## monoclinic Ag2Sb2MnSe6 [C2], C2 ordering, 44% unlike pairs
EV93 results
density of states within about 0.4 eV of the Fermi energy: 0.388 states/eV per atom
spin polarisation in the vicinity of the Fermi level: 40.41 %
maximum local spin moment: 3.916 Bohr magnetons